r2SCAN run on Ge4 Pd3 Sr2 Zn1 (P-4m2) finished: mean Bader effective charge QB of Sr = 1.40 e, mean Bader effective charge QB of Pd = -0.75 e, mean Bader effective charge QB of Zn = 0.13 e, mean Bader effective charge QB of Ge = -0.17 e
HSE06 run on Cu3 Sb1 Se3 W1 (R3m) finished: theoretical band gap = 1.27 eV
r2SCAN+rVV10 run on wurtz-stannite Cu2CdSiS4 finished: modulus of rigidity (G) = 30 GPa, E = 81 GPa
r2SCAN run on Ge3 Nb1 Pd2 (Pmc21) finished: unscreened Drude plasma energy = 3.64 eV, smallest principal Drude plasma energy ħω_p = 2.29 eV, ħω of the lowest plasmon = 18.47 eV, solar absorptance at zero transmittance = 45 %, visible transmittance T_vis at a film thickness of 10 nm = 23 %, width of the hyperbolic frequency range = 0.00 eV
r2SCAN with HSE06 band edges run on Cu2 Hg1 S1 Se3 Sn1 (Cm), V_Se, site 4b at 0.14 0.24 0.77, in the growth that favours it most finished: E_f(q = 0, EF = E_VBM) = 0.81 eV, E_f(q = -2, EF = E_VBM) = 2.59 eV
r2SCAN+rVV10 with HSE06 band edges run on cubic InP (F-43m), C_i finished: unpaired-spin count for q = +2 = 0.00, unpaired-spin count for q = 0 = 2
r2SCAN+rVV10 run on Fe1 Rb1 Se2 (C2/c) finished: average volume per atom = 29.0 Å³/atom
r2SCAN+rVV10 run on Si0.63Al0.37O1.232N0.389 glass (remark: a learned potential made the glass) finished: high-frequency relative permittivity (ε∞) = 2.75, static dielectric constant = 6.24
r2SCAN+U run on Co2 F6 Ra1 (P-31m) finished: average volume per atom = 16.4 Å³/atom
r2SCAN+rVV10 run on Hg2 Mg1 S1 Se2 (Cmc21), neutral V_Mg, Mg-rich finished: ΔM_net = 0.0 Bohr magnetons
r2SCAN run on Ga4 Rh1 Sr1 (Pmma) finished: electronic density of states at the Fermi level N(EF) = 0.26 per eV per atom
r2SCAN run on C1 O1 Ti4 (I41md) finished: net magnetization = 0.00 Bohr magnetons per atom